Simulation summary

r2SCAN + spin-orbit coupling gives tetragonal Mg2NiRh5B2 (P4/mbm) a nickel orbital moment m_orb for S ∥ c of 0.113 Bohr magnetons and a m_orb(Ni) for M ∥ a of 0.102 Bohr magnetons.

r2SCAN + spin-orbit coupling predicts that orthorhombic FeRhIr4 (Pmmm) has an orbital moment μL of Rh for b-axis magnetisation of 0.005 Bohr magnetons and an iron orbital moment m_orb for S ∥ c of 0.101 Bohr magnetons.

r2SCAN + spin-orbit coupling gives tetragonal CrMn2GeN (P-4m2) a m_orb(Cr) for M ∥ a of -0.017 Bohr magnetons.

r2SCAN + spin-orbit coupling gives Ni14RhPt (Amm2) a m_orb(Pt) for M ∥ a of 0.046 Bohr magnetons and a platinum orbital moment m_orb for S ∥ c of 0.064 Bohr magnetons.

r2SCAN + spin-orbit coupling predicts that FeCoP (P-62m) has a m_orb(Co) for M ∥ a of 0.035 Bohr magnetons.

r2SCAN + spin-orbit coupling gives TiMnNi2Pt2Al2 (P-4m2) a m_orb(Ni) for M ∥ a of 0.023 Bohr magnetons.

r2SCAN + spin-orbit coupling predicts that YCoIr (Imma) has an orbital moment μL of Co for b-axis magnetisation of 0.086 Bohr magnetons.

r2SCAN + spin-orbit coupling predicts that tetragonal Ca2CoNi3Ge4 (P-4m2) has a cobalt orbital moment m_orb for S ∥ c of 0.054 Bohr magnetons and a m_orb(Co) for M ∥ a of 0.062 Bohr magnetons.

r2SCAN + spin-orbit coupling gives tetragonal NbMnPd14 (P4/mmm) a niobium orbital moment m_orb for S ∥ c of -0.003 Bohr magnetons.

r2SCAN + spin-orbit coupling gives tetragonal TiTa3Fe4 (P4/mmm) a titanium orbital moment m_orb for S ∥ c of -0.009 Bohr magnetons.

r2SCAN + spin-orbit coupling gives CrSeS (P21/m) a m_orb(S) for M ∥ [304] of -0.002 Bohr magnetons.

r2SCAN + spin-orbit coupling predicts that orthorhombic HfCoZn2 (Pmmn) has a hafnium orbital moment m_orb for S ∥ c of -0.004 Bohr magnetons, a cobalt orbital moment m_orb for S ∥ c of 0.082 Bohr magnetons, an orbital moment μL of Hf for b-axis magnetisation of -0.011 Bohr magnetons and an orbital moment μL of Co for b-axis magnetisation of 0.059 Bohr magnetons.

r2SCAN + spin-orbit coupling predicts that cubic Rb2MnBr6 (Fm-3m) has a m_orb(Mn) for M ∥ [1 1 −1] of 0.044 Bohr magnetons and a m_orb(Mn) for M ∥ [1 −1 0] of 0.043 Bohr magnetons.

r2SCAN + spin-orbit coupling gives hexagonal Sc3FeAl3Ge2 (P-62m) a scandium orbital moment m_orb for S ∥ c of -0.002 Bohr magnetons and a m_orb(Sc) for M ∥ a of 0.000 Bohr magnetons.

r2SCAN + spin-orbit coupling predicts that orthorhombic NiPd5Zn2 (Pbam) has an orbital moment μL of Ni for b-axis magnetisation of 0.071 Bohr magnetons and a nickel orbital moment m_orb for S ∥ c of 0.073 Bohr magnetons.

r2SCAN + spin-orbit coupling gives tetragonal FeRh4PdGa2 (P4/mmm) a palladium orbital moment m_orb for S ∥ c of 0.061 Bohr magnetons.

r2SCAN + spin-orbit coupling gives tetragonal Co2NiInN (P4/mmm) a nickel orbital moment m_orb for S ∥ c of 0.006 Bohr magnetons, a nitrogen orbital moment m_orb for S ∥ c of 0.005 Bohr magnetons, a m_orb(Co) for M ∥ a of 0.036 Bohr magnetons, a m_orb(Ni) for M ∥ a of -0.010 Bohr magnetons and a m_orb(N) for M ∥ a of 0.002 Bohr magnetons.

r2SCAN + spin-orbit coupling predicts that tetragonal Hf3CoRu2 (P4/mmm) has a cobalt orbital moment m_orb for S ∥ c of 0.068 Bohr magnetons, a ruthenium orbital moment m_orb for S ∥ c of -0.001 Bohr magnetons, a m_orb(Co) for M ∥ a of 0.064 Bohr magnetons and a m_orb(Ru) for M ∥ a of 0.005 Bohr magnetons.

r2SCAN + spin-orbit coupling gives rhombohedral KGdTe2 (R-3m) a m_orb(Gd) for M ∥ [124] of 0.021 Bohr magnetons and a m_orb(Gd) for M ∥ a of 0.019 Bohr magnetons.

r2SCAN + spin-orbit coupling predicts that orthorhombic TiTa14Cr (Cmmm) has a m_orb(Cr) for M ∥ a of -0.127 Bohr magnetons and an orbital moment μL of Cr for b-axis magnetisation of -0.126 Bohr magnetons.

r2SCAN + spin-orbit coupling predicts that tetragonal NiPd4Au3 (I4/mmm) has a m_orb(Pd) for M ∥ a of 0.013 Bohr magnetons.

r2SCAN + spin-orbit coupling gives ScNiRu2C (P4/mmm) a scandium orbital moment m_orb for S ∥ c of -0.002 Bohr magnetons and a m_orb(Sc) for M ∥ a of -0.001 Bohr magnetons.

r2SCAN + spin-orbit coupling predicts that cubic ZrCoCuAl (F-43m) has a m_orb(Zr) for M ∥ [1 −1 1] of -0.004 Bohr magnetons, a m_orb(Co) for M ∥ [1 −1 1] of 0.051 Bohr magnetons, a m_orb(Zr) for M ∥ [110] of 0.001 Bohr magnetons and a m_orb(Co) for M ∥ [110] of 0.056 Bohr magnetons.

r2SCAN + spin-orbit coupling gives tetragonal CoNiPd2 (P4/mmm) a cobalt orbital moment m_orb for S ∥ c of 0.109 Bohr magnetons, a nickel orbital moment m_orb for S ∥ c of 0.075 Bohr magnetons, a m_orb(Co) for M ∥ a of 0.085 Bohr magnetons and a m_orb(Ni) for M ∥ a of 0.079 Bohr magnetons.

r2SCAN + spin-orbit coupling predicts that orthorhombic Fe2NiIr (Cmmm) has an orbital moment μL of Fe for b-axis magnetisation of 0.059 Bohr magnetons.

r2SCAN + spin-orbit coupling gives rhombohedral Fe6CoGe (R-3m) a cobalt orbital moment m_orb for S ∥ c of 0.065 Bohr magnetons and a m_orb(Co) for M ∥ a of 0.066 Bohr magnetons.

r2SCAN + spin-orbit coupling gives monoclinic CoNi6Rh2 (C2/m) an orbital moment μL of Co for b-axis magnetisation of 0.072 Bohr magnetons.

r2SCAN + spin-orbit coupling predicts that Co2Ni9Zn (P4/mmm) has a cobalt orbital moment m_orb for S ∥ c of 0.078 Bohr magnetons and a m_orb(Co) for M ∥ a of 0.081 Bohr magnetons.

r2SCAN + spin-orbit coupling gives hexagonal La3MnAl3Sn2 (P-62m) a m_orb(La) for M ∥ a of 0.000 Bohr magnetons.

r2SCAN + spin-orbit coupling predicts that Sr2Cu2FeAlO7 (Ima2) has a copper orbital moment m_orb for S ∥ c of 0.021 Bohr magnetons, an iron orbital moment m_orb for S ∥ c of 0.013 Bohr magnetons, an orbital moment μL of Cu for b-axis magnetisation of 0.021 Bohr magnetons and an orbital moment μL of Fe for b-axis magnetisation of 0.012 Bohr magnetons.

r2SCAN + spin-orbit coupling gives rhombohedral Zr2Ta3Fe (R-3m) a m_orb(Fe) for M ∥ a of 0.018 Bohr magnetons.

r2SCAN + spin-orbit coupling predicts that trigonal NbCrGaC (P-3m1) has a m_orb(Cr) for M ∥ a of -0.018 Bohr magnetons.